Simulation summary

r2SCAN predicts that Li2AgSn [Fm-3m] has a D_calc of 5.87 g/cc, an energy relative to the most stable decomposition products of 88 meV atom⁻¹, a cohesive energy of the solid of 2.61 eV per atom and a Fermi-level density of states of 0.28 per eV per atom.
rev-vdW-DF2 predicts that TlSbS2 [Pm] has a net magnetization of 0.00 μB per atom.
r2SCAN gives Tl6Si2O7 [R-3] a net magnetization of 0.00 μB per atom.
HSE06 gives Na3ScCl6 [P42/mmc] a theoretical E_gap of 5.25 eV.
HSE06 gives Fe4Cu2Be9Si3 [C2] a theoretical E_gap of 0.00 eV.
r2SCAN gives GeP2 [Pmc21] an E_f of -0.01 eV per atom.
PET-OMat-S+D3(BJ) (machine-learned potential) predicts that an atomically thin sheet of 3R-MoSe2 [R3m] (4 layers) has a cleaving energy of 0.54 J/m².
r2SCAN+rVV10 predicts that GaSnO(BO3) [P1] has a net magnetization of 0.00 μB per atom.